DFT results

tetragonal AgPtSr₂N in P4/mmm, no. 123 by r²SCAN -> Pt 5d orbital occupancy per atom 8.6, centre of gravity of the occupied Pt 5d states with respect to the Fermi energy -4.08 eV, Ag 4d orbital occupancy per atom 9.9, centre of gravity of the occupied Ag 4d states with respect to the Fermi energy -5.14 eV, N 2p orbital occupancy per atom 4.4, centre of gravity of the occupied N 2p states with respect to the Fermi energy -4.70 eV
bixbyite indium oxide, O-vacancy-assisted migration of O-site N, +1 charge state by RPA+ on r²SCAN's orbitals (remark: this method missed its lab check) -> three-dimensional diffusion barrier 1.67 eV
monoclinic LuY₂F₃Br₆ in C2/m, no. 12 by rVV10 -> Hill-averaged shear modulus G_H 16.13 GPa, aggregate Young's modulus Y (VRH) 40.29 GPa, highest phonon frequency at q = 0 for the cell used in the calculation 503.2 cm^-1, ΔH_mix relative to YFBr₂ (Immm) and LuFBr₂ (Immm) 0.096 meV/atom, Hill-averaged Poisson ratio 0.248
monoclinic Mg₂Ge₃O₈ in C2/m, no. 12, Sb substituting for Ge (Sb_Ge), 4h site at (0, 0.26, 0.5), under the most favorable growth conditions for the defect by r²SCAN with HSE06 band edges -> formation energy at the VBM for charge state +1 -2.42 eV, formation energy at the VBM for charge state -1 6.78 eV